At the r2SCAN meta-GGA level, rhombohedral Ga₇Mg₃Pd₂ [R-3m] shows a ħω_p (intraband, unscreened) of 5.92 eV, a smallest principal Drude plasma energy ħω_p of 4.54 eV, a lowest bulk plasmon energy of 14.21 eV, a plasmonic figure of merit −ε′/ε″ at 633 nm of 0.65, a percentage of solar radiation absorbed by an opaque slab of 23 % and a visible light transmission (VLT) through a 10 nm film of 17 %.
At the r2SCAN meta-GGA level, tetragonal FePt₆Zn [P4/mmm] shows a reflectance at a wavelength of 450 nm of 65 %, a reflectance at a wavelength of 550 nm of 67 %, a reflectance at a wavelength of 633 nm of 69 % and a reflectance at a wavelength of 650 nm of 69 %.
At the DFT (PBEsol) level, tetragonal FeGa₂Te₄ [P-42m] (-3.6% uniaxial strain along [001]) (remark: not the ground state) shows a lowest zone-centre optic mode frequency (negative when imaginary) of 51.06 cm-1.
According to r2SCAN meta-GGA, orthorhombic IrNb₁₄Pd [Cmmm] has a Nb 4d orbital occupancy per atom of 4.2, an occupied Nb 4d band center relative to the Fermi level of -1.85 eV, an Ir 5d orbital occupancy per atom of 7.8, an occupied Ir 5d band center relative to the Fermi level of -3.55 eV, a Pd 4d orbital occupancy per atom of 9.1 and an occupied Pd 4d band center relative to the Fermi level of -4.06 eV.